Simulation summary

Calculations on HfB (No. 166) with DFT (r2SCAN) yield an E_f of -0.77 eV atom⁻¹. In experiments on HfB (phase not stated), the formation enthalpy is -47 kcal/mol (298 K).

Calculations on Sr3Si2P4 (C2/c) with r²SCAN+rVV10 and r²SCAN yield a mean longitudinal optical phonon energy of 31 meV.

Calculations on phenacite-type Ge₃N₄ (temp. 300 K) with DFT (r2SCAN) yield a third-order anharmonic force in classically sampled thermal configurations as a percent of the harmonic force of 13, a percentage of the inverse lifetime of heat-carrying phonons due to four-phonon collisions of 6 and a coherence contribution to lattice thermal conductivity in percent of 0.00.

With DFT (r2SCAN), we obtain for half-Heusler PtYSb a largest eigenvalue of κ_lat (r2SCAN, phonon BTE, T = 300 K) of 4.18 W m⁻¹ K⁻¹.

Calculations on Al₃Pd₂Eu (No. 191) with DFT (r2SCAN) yield a bare Drude plasma energy of 3.94 eV, a minimum unscreened plasma energy over polarizations of 3.57 eV, a ħω of the lowest plasmon of 14.08 eV, a quasi-static Q_LSPR (−ε1/ε2) at 633 nm of 0.71, a percentage of solar radiation absorbed by an opaque slab of 34 % and a visible transmittance T_vis at a film thickness of 10 nm of 36 %.

With r²SCAN+rVV10, we obtain for Rh₂Ba₆As (No. 12) (remark: metallic, and in good metals electrons carry most of the heat) a B/G of 3.09, a longitudinal acoustic velocity of 2.60 km s⁻¹, a S-wave velocity VS of 1.24 km s⁻¹, an average sound velocity of 1.39 km s⁻¹, a Debye temperature (ΘD) of 124 K and a glass limit of κ_lat of 0.25 W m⁻¹ K⁻¹.

Calculations on Ta₂Bi₂SrO₉ (No. 41) with r²SCAN + SOC yield a valence-band spin splitting Δv of 7 meV, a magnitude of the conduction-band spin splitting of 5 meV and a spin-splitting strength α in the conduction band of 0.22 eV Å.

With r²SCAN+rVV10, we obtain for HfMnSe₄ (No. 10) (temp. 300 K) a median phonon group velocity (heat-carrying modes, κ_max direction) of 1.8 km s⁻¹ and a κ-weighted median phonon lifetime for transport along the most conductive direction of 17 ps.

With DFT (r2SCAN), we obtain for Pa₃ThO₈ (No. 166) a protactinium 5f occupation number per atom of 1.7, a mean energy of the filled protactinium 5f states measured from the Fermi level of -2.96 eV, an oxygen 2p occupation number per atom of 4.6 and a mean energy of the filled oxygen 2p states measured from the Fermi level of -6.16 eV.

With r²SCAN + SOC, we obtain for conduction electrons in ZnNdAsO (No. 129) a Seebeck coefficient at 600 K and a carrier concentration of 1e+18 cm⁻³ of -448 μV K⁻¹, a Seebeck coefficient at 600 K and a carrier concentration of 1e+19 cm⁻³ of -257 μV K⁻¹ and a Seebeck coefficient at 600 K and a carrier concentration of 1e+20 cm⁻³ of -118 μV K⁻¹.

With r²SCAN+rVV10, we obtain for NaLiThBr6 (P-31c) an E_f of -1.86 eV atom⁻¹.

With r²SCAN, averaged at 300 K, over all directions, we obtain for Ta₇Cu₃O₁₉ (No. 176) an average effective mass of holes of 3.90 m0.